First-principles data

orthorhombic Pb$_{3}$CrO$_{6}$ [Cmc2$_{1}$, #36]
functional: GGA-PBEsol
volume of the unit cell: 678.4 Å³
number of formula units Z: 4
volume per atom: 16.96 Å³

hexagonal Y$_{4}$CdSi$_{3}$O$_{13}$ [P6$_{3}$, #173]
functional: r²SCAN
conventional cell volume: 510.7 Å³
number of formula units Z: 2

monoclinic Sc$_{2}$CuAgSe$_{4}$ [Cm, #8]
functional: PET-OMat-S+D3(BJ) (machine-learned potential)
cell volume (Z = 2): 340.2 Å³

tetragonal Ti$_{2}$PdNi$_{3}$Al$_{2}$ [P$\bar{4}$m2, #115]
functional: HSE
cell volume: 105.0 Å³
number of atoms in the cell: 8

monoclinic zirconium titanate (ZrTiO$_{4}$) [C2/m, #12]
functional: MACE-MPA-0 (machine-learned potential)
unit cell volume (24 atoms): 327.4 Å³
volume per atom: 13.64 Å³

monoclinic TaNbO$_{2}$Br$_{4}$I$_{2}$ [Cm, #8]
functional: r²SCAN+D3(BJ)
volume of the conventional unit cell (20 atoms): 560.5 Å³

BeCdO2 [P3m1]
functional: AM05
unit cell volume: 44.38 Å³
number of formula units Z: 1

rhombohedral caesium germanium chloride [R3m, #160]
functional: PBE+D3
unit cell volume (hexagonal axes): 476.7 Å³
number of formula units Z: 3
volume per atom: 31.78 Å³

orthorhombic Pb$_{4}$SSe$_{2}$Te [Cmmm, #65]
functional: GGA-PBEsol
conventional cell volume: 462.0 Å³
number of formula units Z: 2
volume per atom: 28.88 Å³

cubic GaPb$_{3}$ [Fm$\bar{3}$m, #225]
functional: r²SCAN
unit cell volume (Z = 4): 456.3 Å³
volume per atom: 28.52 Å³

monoclinic Co$_{7}$NiGe$_{4}$ [C2/m, #12]
functional: SevenNet-l3i5 (machine-learned potential)
cell volume V: 280.2 Å³
number of formula units Z: 2

trigonal Be$_{3}$Zn$_{3}$Se$_{5}$Te [P3m1, #156]
functional: HSE
unit cell volume: 251.9 Å³
number of atoms in the cell: 12
volume per atom: 20.99 Å³

monoclinic CuPt$_{2}$S$_{4}$ [P2/m, #10]
functional: HSEsol
unit cell volume: 244.3 Å³
number of formula units Z: 2

CdSO4 [I-4]
functional: GGA-PBEsol
conventional cell volume (Z = 2): 212.6 Å³
volume per atom: 17.72 Å³

Ba8La4Cu12O27 [C2/m]
functional: r²SCAN
unit-cell volume: 1447 Å³
number of atoms in the cell: 102

monoclinic nickel metaphosphate (NiP$_{2}$O$_{6}$) [C2/c, #15]
functional: r²SCAN+U
unit cell volume (72 atoms): 832.3 Å³

orthorhombic Ta$_{5}$Zn [Cmmm, #65]
functional: r²SCAN
conventional cell volume: 1052 Å³
number of formula units Z: 10

fcc aluminum
functional: LDA
unit cell volume: 62.95 Å³
number of atoms in the cell: 4

HfV2S2Se3Te [Cm]
functional: optPBE-vdW
unit cell volume: 411.3 Å³
number of formula units Z: 2

orthorhombic TaPd$_{2}$Al [Cmmm, #65]
functional: OFR2
volume of the unit cell: 119.1 Å³
number of formula units Z: 2

C6H4ClNO2 [P-1]
functional: PET-OMat-S+D3(BJ) (machine-learned potential)
unit cell volume (28 atoms): 308.9 Å³

cubic ZrO2 [Fm-3m]
functional: PET-OMAD-S (machine-learned potential)
volume of the conventional unit cell: 129.7 Å³
number of formula units Z: 4
volume per atom: 10.81 Å³

monoclinic MgAl$_{2}$SiN$_{4}$ [Pc, #7]
functional: r²SCAN
conventional cell volume: 167.8 Å³
number of atoms in the cell: 16

HfZrGa [P63/mmc]
functional: GGA-PBEsol
cell volume: 114.1 Å³
number of formula units Z: 2

Ba2AuIn7 [P-4m2]
functional: r²SCAN
cell volume (Z = 1): 292.6 Å³

tetragonal scandium aluminate (ScAlO$_{3}$) [I4/mcm, #140]
functional: GGA-PBE
unit-cell volume: 192.4 Å³
number of atoms in the cell: 20

trigonal AlAsSiSe [P3m1, #156]
functional: optB88-vdW
unit cell volume (Z = 1): 98.12 Å³
volume per atom: 24.53 Å³

Mg7ZnNi16O32 [I-42m]
functional: r²SCAN+U
cell volume V (112 atoms): 1114 Å³

L12 Ni$_{3}$In
functional: r²SCAN
unit cell volume: 50.60 Å³
number of atoms in the cell: 4

Rb2SnI6 [Fm-3m]
functional: HSEsol
unit cell volume: 1525 Å³
number of formula units Z: 4

Ba3CaH4N4 [I4mm]
functional: r²SCAN
unit cell volume: 386.6 Å³
number of formula units Z: 2

hexagonal ZnBe$_{2}$N$_{2}$ [P6$_{3}$mc, #186]
functional: r²SCAN
cell volume V (Z = 2): 81.80 Å³